Computed values

Within r²SCAN, Ni3RhAl4 in P4/mmm, tetragonal is found to have an energy above the hull (EAH) of 12 meV atom⁻¹, an energy of cohesion of 5.01 eV atom⁻¹, a N(EF) of 0.33 per eV per atom, a bare linear specific-heat coefficient γb of 6.24 mJ/(mol K²) and a density ρ of 6.62 g/cc.

Within r2SCAN+rVV10, Ac2Rh in R-3m, rhombohedral is found to have an energy above the hull (EAH) of 0.0 meV atom⁻¹, an energy of cohesion of 5.06 eV atom⁻¹, a N(EF) of 0.77 per eV per atom, a bare linear specific-heat coefficient γb of 5.46 mJ/(mol K²), a density ρ of 8.54 g/cc and a formation energy per atom including spin-orbit coupling of -0.558 eV atom⁻¹.

Ba2SrAl2Si2 in Immm, orthorhombic was studied in r²SCAN, where its energy above the hull (EAH) equals 1 meV atom⁻¹, its energy of cohesion equals 3.67 eV atom⁻¹, its N(EF) equals 0.31 per eV per atom, its bare linear specific-heat coefficient γb equals 5.18 mJ/(mol K²) and its density ρ equals 3.70 g/cc.

Within r²SCAN, Zr6Fe2In in Immm is found to have an energy above the hull (EAH) of 136 meV atom⁻¹, an energy of cohesion of 5.16 eV atom⁻¹, a N(EF) of 0.88 per eV per atom, a bare linear specific-heat coefficient γb of 18.72 mJ/(mol K²) and a density ρ of 6.87 g/cc.

Within r²SCAN, Y2Rh2Pd in P4/mbm, tetragonal is found to have an energy above the hull (EAH) of 74 meV atom⁻¹, an energy of cohesion of 5.43 eV atom⁻¹, a N(EF) of 0.35 per eV per atom, a bare linear specific-heat coefficient γb of 4.10 mJ/(mol K²) and a density ρ of 8.29 g/cc.

Y2RhGe2 in C2/m, monoclinic was studied in r²SCAN, where its energy above the hull (EAH) equals 0.0 meV atom⁻¹, its energy of cohesion equals 5.32 eV atom⁻¹, its N(EF) equals 0.40 per eV per atom, its bare linear specific-heat coefficient γb equals 4.70 mJ/(mol K²) and its density ρ equals 6.86 g/cc.

Ca2Ni3Ga in P63/mmc, hexagonal was studied in r²SCAN, where its energy above the hull (EAH) equals 46 meV atom⁻¹, its energy of cohesion equals 3.75 eV atom⁻¹, its N(EF) equals 0.60 per eV per atom, its bare linear specific-heat coefficient γb equals 8.52 mJ/(mol K²) and its density ρ equals 5.62 g/cc.

HfAu4Zn5 in P4/mmm, tetragonal was studied in r²SCAN, where its energy above the hull (EAH) equals 83 meV atom⁻¹, its energy of cohesion equals 2.97 eV atom⁻¹, its N(EF) equals 0.35 per eV per atom, its bare linear specific-heat coefficient γb equals 8.1 mJ/(mol K²), its density ρ equals 13.41 g/cc and its formation energy per atom including spin-orbit coupling equals -0.231 eV atom⁻¹.

Sr2ScPd4Sb3 in P-4m2, tetragonal was studied in r²SCAN, where its energy above the hull (EAH) equals 81 meV atom⁻¹, its energy of cohesion equals 4.08 eV atom⁻¹, its N(EF) equals 0.61 per eV per atom, its bare linear specific-heat coefficient γb equals 14.4 mJ/(mol K²), its density ρ equals 7.29 g/cc and its formation energy per atom including spin-orbit coupling equals -0.905 eV atom⁻¹.

Hf2ZrCo3 in Cmmm, orthorhombic was studied in r²SCAN, where its energy above the hull (EAH) equals 2 meV atom⁻¹, its energy of cohesion equals 5.81 eV atom⁻¹, its N(EF) equals 0.43 per eV per atom, its bare linear specific-heat coefficient γb equals 6.06 mJ/(mol K²), its density ρ equals 10.73 g/cc and its formation energy per atom including spin-orbit coupling equals -0.385 eV atom⁻¹.

Zn3Al4 in C2/m, monoclinic was studied in r²SCAN, where its energy above the hull (EAH) equals 70 meV atom⁻¹, its energy of cohesion equals 2.61 eV atom⁻¹, its N(EF) equals 0.35 per eV per atom, its bare linear specific-heat coefficient γb equals 5.67 mJ/(mol K²) and its density ρ equals 4.58 g/cc.

LaCoGa2 in Cmmm, orthorhombic was studied in r²SCAN, where its energy above the hull (EAH) equals 101 meV atom⁻¹, its energy of cohesion equals 4.10 eV atom⁻¹, its N(EF) equals 0.58 per eV per atom, its bare linear specific-heat coefficient γb equals 5.44 mJ/(mol K²) and its density ρ equals 7.01 g/cc.